When amorphous SiO₂–BaO (84 mol% SiO₂, 16 mol% BaO) is calculated with r2SCAN+rVV10 (remark: a learned potential made the glass), the mean Born charge (Ba) is 2.56 e, the mean Born charge (O) is -1.68 e and the mean Born charge (Si) is 3.19 e.
When cubic vanadium titanium oxide V₂Ti₂O₇ (Fd-3m) is calculated with DFT-HSE06, the volume is 10.1 Å³ per atom.
We ran r2SCAN+rVV10 on orthorhombic SrCaSi(100) grown on cubic Si(111) and found that its shortest distance across is 2.51 Å.
When Ga4NAs3 (Cm) (at 10 GPa) is calculated with MS0, the density of states within about 0.2 eV of the Fermi level is 0.028 states/eV per atom.
When monoclinic Cd(NH₃)₂Cl₂ (C2/m) is calculated with r2SCAN+rVV10, the field gradient Vzz (Cd) is -17.7 ×10²¹ V/m², the field gradient's asymmetry (Cd) is 0.11, the field gradient Vzz (N) is -5.19 ×10²¹ V/m², the field gradient's asymmetry (N) is 0.06, the quadrupole coupling size (N) is 2.56 MHz and the highest NQR line (N) is 1.96 MHz.
When La2TiRh4Si3 (P-4m2) is calculated with DFT-r2SCAN, the plasma frequency is 2.97 eV, the rms Fermi velocity is 3.47 ×10⁵ m/s, the resistivity times mean free path is 20.2 ×10⁻¹⁶ Ω m², the lowest plasma frequency is 1.79 eV, the highest plasma frequency is 3.41 eV and the resistivity times mean free path along best axis is 15.4 ×10⁻¹⁶ Ω m².
When a SiC(110) (F-43m)/orthorhombic perovskite NaMgF₃(001) junction is calculated with r2SCAN+rVV10 with HSE06 band edges, the valence offset (film less substrate) is 6.13 eV and the conduction offset (film less substrate) is -1.25 eV.
When Co2FeSi (Fm-3m) (double counting: fixed, bands: r2scan, kelvin: 600) is calculated with r2SCAN+DMFT at 600 K with a fixed double counting, paramagnetic, the paramagnet's gap by DMFT is 0.0 eV, the paramagnet's largest lasting local moment along one axis by DMFT is 2.47 μB and the largest instantaneous local moment along one axis by DMFT is 2.70 μB.
When triclinic Na₂Os₄O₇(SeO₃)₄ (P-1) is calculated with DFT-r2SCAN, the formation energy is -1.10 eV per atom.
We ran DFT-r2SCAN on tetragonal CaCuSF (P4/nmm) and found that its volume is 15.0 Å³ per atom.
When holes in ZrS2 (P63mc) is calculated with r2SCAN with spin–orbit coupling (remark: The undoped crystal's own electrons and holes change the coefficient by 10 μV/K or more up to 10¹⁸ per cm³ at 900 K, and the second set's often at heavier doping and lower temperature too. Those values hang on the gap, and on giving electrons and holes the same relaxation time. r2SCAN usually makes a gap too narrow. HSE06 gives these bands a gap of 1.77 eV), the Seebeck coefficient at 900 K (doping 1e+18 per cm³) is 661 μV/K, the Seebeck coefficient at 900 K (doping 1e+19 per cm³) is 515 μV/K, the Seebeck coefficient at 900 K (doping 1e+20 per cm³) is 318 μV/K and the Seebeck coefficient at 900 K (doping 1e+21 per cm³) is 142 μV/K.
When rhombohedral cesium sodium phosphide Cs₃Na₃P₂ (R-3m) is calculated with DFT-HSE06, the computed band gap is 0.88 eV.
When cubic strontium rhodium hafnium oxide Sr₂RhHfO₆ (Fm-3m) is calculated with DFT-r2SCAN, the nearest neighbours (Rh–O) is 1.97 Å, the nearest neighbours (Hf–O) is 2.04 Å and the nearest neighbours (Sr–O) is 2.84 Å.
When monoclinic cesium erbium yttrium sulfide Cs₃Er₂YS₆ (C2/m) is calculated with r2SCAN+rVV10, the formation energy is -2.18 eV per atom.
We ran DFT-r2SCAN on tetragonal Sc-Ir-In compound Sc₁₂IrIn₃ (P4/mmm) and found that its electrons outside the atoms per formula unit is 0.60.
We ran DFT-HSE06 on BiVO4 (Cmcm) and found that its computed band gap is 3.22 eV.
We ran DFT-r2SCAN on monoclinic Sc₄Nb₂N₃S₃ (C2/c) and found that its electrons per atom (filled shells, S 3p) is 4.7 and its band centre from the Fermi level (filled shells, S 3p) is -5.22 eV.
We ran DFT-PBEsol on osmium incorporated on the ruthenium sublattice (Os_Ru) in tetragonal Ru-Sn compound RuSn₂ (I4/mcm) (dopant: Os, 12.5%) and found that its density of states within about 0.4 eV of the Fermi level is 0.670 states/eV per atom.
When lizardite Mg₃Si₂O₅(OH)₄ (P6₃cm) is calculated with r2SCAN+rVV10, the bulk modulus is 79 GPa.
We ran r2SCAN+rVV10 on trigonal GaGeAsS (P3m1) (at 600 kelvin) and found that its median speed (heat carriers along the best direction) is 2.0 km/s and its median lifetime (heat carriers along the best direction) is 14 ps.
When monoclinic C₅H₆N₃NaO₇ (P2₁/m) is calculated with r2SCAN+rVV10, the energy above hull is 450 meV/atom, the cohesive energy is 4.54 eV/atom and the density is 1.92 g/cm³.
We ran r2SCAN+U shifted to the HSE06 gap on monoclinic VPO₄·2H₂O (P2₁/c) and found that its refractive index at long wavelengths is 1.65, its electronic permittivity is 2.72, its refractive index at 589 nm is 1.67, its birefringence at long wavelengths is 0.017, its birefringence at 589 nm is 0.020 and its Abbe number is 35.
We ran DFT-r2SCAN on orthorhombic calcium indium germanide Ca₃In₂Ge₃ (Cmcm) and found that its mean interband ε2 from 800 to 2500 nm is 25.
We ran DFT-r2SCAN on monoclinic zirconium rhodium germanide Zr₂RhGe (P2₁/m) and found that its lowest optical phonon at the zone centre (negative if imaginary) is 87.37 cm⁻¹.